Calculated properties

| Crystal | Symmetry | Method | Remark | Net moment per formula unit [μB] |
|---|---|---|---|---|
| PrPd2Si2 | I4/mmm | r2SCAN | not the ground state; doubtful: the cell isn't fully relaxed | 2.29 |
| PtPd2Ni6 | C2/m | HSE06 | another spin order may be lower | 6.85 |
| SnSbTe3 | R-3 | HSE06 | - | 0.00 |
| Ba2MoZnN | P4/mmm | PBEsol | another spin order may be lower | 1.45 |
| NaHf3S6 | C2/m | r2SCAN+rVV10 | - | 0.00 |
| CsNa2CeCl6 | R3 | r2SCAN+SOC | another spin order may be lower | 0.99 |
| Ba2PdCl2 | P-3m1 | PBE | - | 0.00 |
| Co3CuSi8 | Pm-3m | r2SCAN | - | 0.00 |
| TbRh2Pd2Cd3 | Pn-3m | r2SCAN | 4f moments left out | 0.00 |
| Ta3W2Au4 | I4/mmm | r2SCAN | - | 0.00 |
| MnFe2Ge | Fm-3m | HSE06 | other calculations of this phase find no net moment | 9.86 |
| NaAg2GaF6 | P2_1/c | r2SCAN0 | - | 0.00 |
| Cu2ZnGeTe4 | I-42m | r2SCAN+rVV10 | - | 0.00 |
| NaTaSi2P4 | R3m | r2SCAN | - | 0.00 |
| Cu(SCN)2 | P-1 | r2SCAN+rVV10 | - | 0.00 |
| Th2ONTe2 | Immm | r2SCAN | - | 0.00 |
| SrNi2As2 | I4/mmm | PBEsol | - | 0.00 |
| Sc4CS2 | Cmmm | r2SCAN | - | 0.00 |
| La4O4Te3 | Amm2 | HSE06 | - | 0.00 |
| Hf3Si2N6 | R-3m | r2SCAN | - | 0.00 |
| Sr2Ni9Sb | Cmmm | r2SCAN | the magnetic order is undecided | 2.63 |
| Ta2CS2 | P6_3mc | r2SCAN+rVV10 | - | 0.00 |
| Ga2ReN3 | P3 | r2SCAN | - | 0.00 |
| BiInS2 | R-3m | r2SCAN | - | 0.00 |